MgRh2Ga [#123] | r²SCAN | states at the Fermi level per eV per atom of its element (Rh 4d) 0.40 | states at the Fermi level per eV per atom of its element (Ga 4s) 0.024 | states at the Fermi level per eV per atom of its element (Ga 4p) 0.17
AgAu2SiTe4 [#121] | r2SCAN+rVV10 | states at the Fermi level 0.61 per eV per atom
Sb4Te3 [#166], uniaxial strain ε = -3% along [11-20] | r2SCAN+D4 | volume 32.2 Å³ per atom
C2HgN2 [#122], under 0.5 GPa pressure | r2SCAN+D3(BJ) | calculated smallest direct gap 5.204 eV
chromous chloride [#4] | rVV10 | lattice constant a 3.413 Å | lattice constant b 11.49 Å | lattice constant c 3.840 Å | density 2.994 g/cm³ | mean distance to the nearest neighbour 2.385 Å | β of the conventional cell 115.1 °; vs measured: CrCl2 (Pnnm): density 2878 kg/m³ (298 K)
Fr2Se2S [#36] | r²SCAN | calculated band gap 1.23 eV
La4CoTe [#15] | r²SCAN | electrons per atom (filled shells, La 5d) 2.3 | band centre from the Fermi level (filled shells, La 5d) -1.48 eV | electrons per atom (filled shells, La 4f) 0.2 | band centre from the Fermi level (filled shells, La 4f) -1.30 eV | electrons per atom (filled shells, Co 3d) 7.9 | band centre from the Fermi level (filled shells, Co 3d) -1.67 eV
Y3Ga3Si [Imm2] | r²SCAN | resistivity times mean free path along worst axis 30.0 ×10⁻¹⁶ Ω m² | spin polarisation of current 32 %
V5Si3 (100)/BaZrN2 (001) interface | r2SCAN+rVV10 | shortest distance across 1.90 Å | interface dipole 2.76 eV
ZnZrNb2O8 [P2] | r2SCAN+rVV10 | largest acousto-optic figure of merit for longitudinal sound 1.40 10⁻¹⁵ s³/kg | largest Brillouin figure n⁷p²/ρv 156 10⁻⁹ m² s/kg | change of the mean refractive index with pressure 1.40 10⁻³ per GPa | largest stress-optic coefficient 10.26 per TPa
LiSr3IrO6 [#15] | r²SCAN | shear modulus 53.7 GPa | Young's modulus 138 GPa | Poisson ratio 0.28 | density 6.21 g/cm³ | hydrostatic bulk modulus 105 GPa | universal anisotropy index 0.14
Ni2FeGe [P4/mmm] | r²SCAN | colour CIELAB (L*) 85 | colour CIELAB (a*) -1 | colour CIELAB (b*) 4 | colour CIELAB (C*) 4